compound & symmetry & theory & CIELAB lightness L* & CIELAB a* & colour coordinate b* & C* \\
\hline
monoclinic Pd2Zn3Al2 & C2/m & r²SCAN & 82 & 0.00 & 3 & 3 \\
monoclinic Zr5N6 & C2/m & r²SCAN & 46 & 2 & -23 & 23 \\
tetragonal Ca3NbPd12 & P4/mmm & r²SCAN & 78 & 4 & 5 & 6 \\
monoclinic CaRuSi2 & P21/m & r²SCAN & 70 & 1 & -1 & 1 \\
LaScSi & I4/mmm & r²SCAN & 75 & -2 & 5 & 5 \\
tetragonal TaGe2 & I4/mmm & r²SCAN & 78 & 1 & -4 & 4 \\
tetragonal Fe2MnAl & P4/mmm & r²SCAN & 81 & 1 & 4 & 4 \\
orthorhombic Sc3Pt2Si3 & Cmcm & r²SCAN & 73 & 1 & 1 & 1 \\
tetragonal MnRh2Al3 & P4/mmm & r²SCAN & 75 & 0.00 & 3 & 3 \\
hexagonal Y3Mg3Rh2Ir & P-62m & r²SCAN & 80 & 0.00 & 2 & 2 \\
Nb5Si4 & P63/mcm & r²SCAN & 78 & 0.00 & 5 & 5 \\
monoclinic Sr2Pd2Zn3 & C2/m & r²SCAN & 81 & 0.00 & 16 & 16 \\
trigonal BaCaGa2Al2 & P-3m1 & r²SCAN & 67 & 11 & -6 & 12 \\
orthorhombic Sr2InBi2 & Cmc21 & r2SCAN+rVV10 & 74 & -1 & -3 & 3 \\
rhombohedral PdAuSe2 & R-3m & r²SCAN & 73 & 2 & 1 & 2 \\
tetragonal LaGaSn2 & P4/mmm & r²SCAN & 87 & 2 & 3 & 4 \\
rhombohedral Ca3Rh2Zn & R-3c & r²SCAN & 76 & -1 & 4 & 4 \\
tetragonal V5CrMn4 & P4/mmm & r²SCAN & 75 & 0.00 & -3 & 3 \\
Co2FeGe & P4/mmm & r²SCAN & 81 & -2 & 4 & 5 \\
monoclinic Cu6Au2Ga & C2/m & r²SCAN & 86 & 1 & 6 & 7 \\
tetragonal CuAuTe2 & I-42d & r2SCAN+rVV10 & 85 & -5 & 76 & 76 \\
tetragonal MnGaGe & I4/mmm & r²SCAN & 74 & 3 & 0.00 & 3 \\
rhombohedral Au3InGa7 & R-3c & r²SCAN & 90 & 0.00 & 2 & 2 \\
orthorhombic Zr4IrCu & Cmmm & r²SCAN & 82 & -1 & 2 & 2 \\